DFT results

* antifluorite potassium selenide: LDA VRH Poisson's ratio 0.307, isotropic aggregate V$_P$ 3.637 km s⁻¹, transverse acoustic velocity v$_T$ in polycrystalline form 1.918 km s⁻¹, Debye temperature derived from elastic moduli 196.6 K
* Ra1 S3 Zr1 [I4/mcm]: r²SCAN+rVV10 density ρ 5.39 g/cm3, cohesive energy 5.51 eV/atom
* C1 N1 Ta1 Ti1 [P3m1], in the ZrTaCN lattice: AM05 mean density of states in a window of roughly ±0.2 eV centred on E$_F$ 0.306 states/eV per atom, mean carrier speed at the Fermi energy 3.813 10⁵ m/s
* K2SnGeH6 [P21/m]: G0W0 with spin-orbit coupling computed band-gap energy 3.81 eV
* Be1 Cl1 N3 [P2/c]: r²SCAN, of the electrons alone, at long wavelengths refractive index n 1.680, birefringence magnitude 0.291
* B2 thorium monotelluride: PBEsol logarithmic average frequency of the Eliashberg function α²F(ω) with spin-orbit effects 12.2 meV, λ⟨ω²⟩ with SOC 18 meV²
* B1 F1 O3 Sn2 [P321]: r²SCAN+rVV10 density ρ 5.53 g/cm3, cohesive energy 5.26 eV/atom
* BaCaO2 [P63/mmc]: HSEsol volume per atom 16.4 Å3/atom
* Ru4 Sc3 Ti1 [Im$\bar{3}$m]: PBEsol (remark: doubtful) mean density of states in a window of roughly ±0.4 eV centred on E$_F$ 0.689 states/eV per atom
* Heusler LiAg$_2$In [Fm$\bar{3}$m]: linear response in PBEsol EPC constant λ 0.41
* Cd4SSe2Te [Pmmm]: LDA bulk modulus K 74 GPa
* MgAl2Te4 [I-4]: HSEsol formation energy from the elements -0.70 eV/atom
* Ge1 Pb1 S4 Sn2 [Pmc2$_1$]: r2SCAN CBM effective mass 0.42 m_0
* ordered SrZr$_{0.5}$Hf$_{0.5}$O$_3$ [Amm2], initial symmetry: Cm (No. 8): PBEsol formation energy from the elements -3.40 eV/atom
* (102) Pt2 Si2 Sm1 surface [P4/nmm]: r2SCAN surface formation energy 1.53 J m⁻²
* (001) Be2 Ni1 surface [I4/mmm], NM calculation: PBE surface formation energy 1.65 J m⁻²
* Al1 Eu2 O6 U1 [Fm$\bar{3}$m]: r2SCAN density ρ 8.41 g/cm3, cohesive energy 6.41 eV/atom
* TlBa2PaO6 [R-3]: r2SCAN density ρ 8.04 g/cm3, decomposition energy ΔE$_d$ (compound minus competing phases) -37 meV/atom, cohesive energy 5.82 eV/atom
* Pd2Sb [P-62m]: r2SCAN volume per atom 17.4 Å3/atom
* Al1 As3 In2 [I$\bar{4}$m2]: PBEsol elastic stiffness c33 85.42 GPa, elastic stiffness c44 39.58 GPa, VRH Poisson's ratio 0.287, empirical Vickers hardness estimate 4.564 GPa, isotropic aggregate V$_P$ 4.468 km s⁻¹, transverse acoustic velocity v$_T$ in polycrystalline form 2.443 km s⁻¹
* 3C-silicon carbide [F$\bar{4}$3m]: HSE06 computed smallest valence-to-conduction band gap at the same k-point 5.755 eV [experiment: smallest direct gap = 6.0 eV (3C, 298 K)]
* ordered Sr$_{0.5}$Ca$_{0.5}$RuO$_3$ [Pmc2$_1$]: r2SCAN formation energy from the elements -2.05 eV/atom
* omega-phase titanium, pressure: 3 GPa: LAK (remark: doubtful: the average over energy may be far from the value at the Fermi level itself, and can even change the other way) mean density of states in a window of roughly ±0.2 eV centred on E$_F$ 0.667 states/eV per atom
* Au2 In1 Pd1 [P3m1]: WC mean density of states in a window of roughly ±0.2 eV centred on E$_F$ 0.359 states/eV per atom
* alpha-germanium(IV) nitride, uniaxially strained by +3.6% along [0001], zero transverse strain: LDA CBM effective mass 0.25 m_0
* B1 titanium monocarbide: LDA+SOC mean density of states in a window of roughly ±0.2 eV centred on E$_F$ 0.149 states/eV per atom
* CuPt-ordered In$_{0.5}$Ga$_{0.5}$As [R3m]: PBEsol elastic stiffness c44 28.79 GPa, VRH Poisson's ratio 0.274, empirical Vickers hardness estimate 4.849 GPa, isotropic aggregate V$_P$ 4.349 km s⁻¹, transverse acoustic velocity v$_T$ in polycrystalline form 2.427 km s⁻¹, Debye temperature derived from elastic moduli 273.4 K
* Na3 Pd1 Sr1 [Cmcm]: r²SCAN+rVV10 density ρ 2.61 g/cm3, cohesive energy 2.16 eV/atom, DOS at E$_F$ 0.42 per eV per atom
* ordered LuSn$_{1.5}$Ge$_{0.5}$ [I4$_1$md]: r2SCAN formation energy from the elements -0.51 eV/atom
* Ba1 Ge1 In3 [I4mm]: r2SCAN formation energy from the elements -0.43 eV/atom
* In1 Se6 Si2 Tl1 [Fdd2]: r²SCAN+rVV10 net magnetic moment μ 0.00 μB/atom
* B3 P2 Sb1 [I$\bar{4}$m2]: TASK computed band-gap energy 0.58 eV